compound	symmetry	functional	result
Ti3Ru4Cu	Pmmm, No. 47	DFT (PBEsol)	volume of the conventional unit cell 109.4 Å³; number of formula units Z 1; volume per atom 13.67 Å³
CdZnSeTe	R3m, No. 160	PET-OMat-S (machine-learned potential)	conventional cell volume (hexagonal axes, 12 atoms) 356.4 Å³
Sc2Fe6Ge3	P-62m, No. 189	r2SCAN meta-GGA	unit-cell volume (11 atoms) 164.4 Å³
InGaBAs3	Imm2	PET-MAD-S 1.6 (machine-learned potential)	volume of the unit cell (12 atoms) 253.2 Å³
Hf2Sn	I4/mcm, No. 140	PET-OMat-S (machine-learned potential)	conventional cell volume (Z = 4) 268.9 Å³; volume per atom 22.41 Å³
MgRhIn	I4mm, No. 107	r2SCAN meta-GGA	volume of the conventional unit cell (6 atoms) 103.9 Å³
SrMg2Ag2	I4/mmm, No. 139	HISS	unit-cell volume (Z = 2) 257.3 Å³; volume per atom 25.73 Å³
PbBiInSn6Te9	P3, No. 143	r2SCAN meta-GGA	unit-cell volume 598.5 Å³; number of formula units Z 1